Simulation summary

1. VMn2Zn in P4/mmm: r2SCAN permittivity at 633 nm (ε1) 5.6, permittivity at 633 nm (ε2) 20
2. VAu6Ni in P4/mmm: WC magnetic moment 0.00 μB per atom
3. Na3ScTi2Se6 in C2/m: r2SCAN largest spin moment within a sphere 0.83 μB
4. In7P6As in C2: r2SCAN lattice constant a 13.27 Å, lattice constant b 5.935 Å, lattice constant c 9.384 Å
5. AgGaGeSe4 in I-4, positive charge carriers (holes): HSE06 with spin–orbit coupling Seebeck coefficient at 900 K (doping 1e+18 per cm³) 772 μV/K, Seebeck coefficient at 900 K (doping 1e+19 per cm³) 574 μV/K, Seebeck coefficient at 900 K (doping 1e+20 per cm³) 378 μV/K, Seebeck coefficient at 900 K (doping 1e+21 per cm³) 190 μV/K
6. BaPdPt in Imma: r2SCAN mean Bader charge (Ba) 1.21 e, mean Bader charge (Pd) -0.43 e, mean Bader charge (Pt) -0.78 e
7. LaGaO2 in P2_1: r2SCAN magnetic moment 0.00 μB per atom
8. Ag3SiS4 in I-42m: r2SCAN interband ε2 (0.5 eV) 12, interband ε2 (0.75 eV) 13, interband ε2 (1 eV) 8.4, interband ε2 (1.25 eV) 2.4, interband ε2 (1.5 eV) 1.5, interband ε2 (2 eV) 0.63
9. Ti3PO2 in P-3m1: r2SCAN plasma frequency 2.69 eV, rms Fermi velocity 2.62 ×10⁵ m/s, resistivity times mean free path 19.3 ×10⁻¹⁶ Ω m², lowest plasma frequency 2.44 eV, highest plasma frequency 2.81 eV, resistivity times mean free path along best axis 17.9 ×10⁻¹⁶ Ω m²
10. Tl2SrCl4 in P4_122: r²SCAN+rVV10 energy above hull 80 meV/atom, cohesive energy 3.58 eV/atom, density 4.70 g/cm³, formation energy with spin-orbit coupling -1.823 eV/atom
11. TiGeO4 in Cmmm: r²SCAN+rVV10 density 5.19 g/cm³, energy above competing phases 12 meV/atom, cohesive energy 6.00 eV/atom
12. LaCu3Co4O12 in Im-3: r²SCAN+U strongest infrared line 600 cm-1, strongest infrared line's intensity 4491 km/mol, total infrared intensity 8422 km/mol, highest polar longitudinal frequency 688 cm-1
13. Y2Pd3Au2 in C2/m: r2SCAN unscreened plasma energy of free electrons 3.72 eV, least unscreened plasma energy over polarisations 3.35 eV, lowest plasmon 10.64 eV, sunlight absorbed by an opaque piece 48 %, daylight through a 10 nm film 33 %, width of hyperbolic range 0.00 eV
14. Sn3Se in Pmm2: r²SCAN+rVV10 electrons per atom (filled shells, Sn 5s) 1.6, band centre from the Fermi level (filled shells, Sn 5s) -7.05 eV, electrons per atom (filled shells, Sn 5p) 2.3, band centre from the Fermi level (filled shells, Sn 5p) -3.51 eV, electrons per atom (filled shells, Se 4p) 4.5, band centre from the Fermi level (filled shells, Se 4p) -3.60 eV
15. NiAu4Zn5 in P4/mmm: r2SCAN electrons per atom (filled shells, Ni 3d) 9.1, band centre from the Fermi level (filled shells, Ni 3d) -1.61 eV, electrons per atom (filled shells, Au 5d) 9.8, band centre from the Fermi level (filled shells, Au 5d) -5.16 eV, electrons per atom (filled shells, Zn 3d) 10, band centre from the Fermi level (filled shells, Zn 3d) -7.80 eV
16. InAlO3 in P63/mmc, interstitial S: r²SCAN, against HSE06's band edges defect's donor level, below the conduction-band bottom 2.34 eV, defect's acceptor level, above the valence-band top 2.77 eV, defect's deepest level, from the nearer band edge 1.71 eV
17. cubic NaMgF3: r2SCAN bulk over shear modulus 1.64, longitudinal sound speed 6.98 km/s, transverse sound speed 4.05 km/s, mean sound speed 4.50 km/s, Debye temperature 589 K, minimum lattice thermal conductivity 1.6 W/(m K)
18. La2SbS5 in Pbam: r2SCAN colour CIELAB (L*) 63, colour CIELAB (a*) -1, colour CIELAB (b*) -1, colour CIELAB (C*) 2
19. CuPaS3 in Cmcm: r²SCAN with spin–orbit coupling valence spin splitting 0.00 meV, valence spin splitting coefficient α 0.00 eV Å, conduction spin splitting 0.00 meV, conduction spin splitting coefficient α 0.00 eV Å
20. Ag2BeSiO4 in Pca2_1: r2SCAN hole mass (along c) 2.5 m_e, hole mass (along a) 3.2 m_e, hole mass (along b) 3.7 m_e
21. TaRuSe4 homobilayer: r²SCAN+rVV10 (remark: this method failed a lab check: work of separation) work of separation 0.36 J/m²
22. Ba2Ag8S7 in Pmn2_1: r²SCAN with spin–orbit coupling valence spin splitting 0.00 meV, conduction spin splitting 0.00 meV
23. NbIrZn2 in Pmmn: r2SCAN plasma frequency 3.29 eV, rms Fermi velocity 5.09 ×10⁵ m/s, resistivity times mean free path 24.2 ×10⁻¹⁶ Ω m², lowest plasma frequency 2.94 eV, highest plasma frequency 3.74 eV, resistivity times mean free path along best axis 18.5 ×10⁻¹⁶ Ω m²
24. antifluorite Mg2C, at 300 K: r2SCAN median free path (heat carriers) 21 nm, median speed (heat carriers) 6.8 km/s, median lifetime (heat carriers) 3.3 ps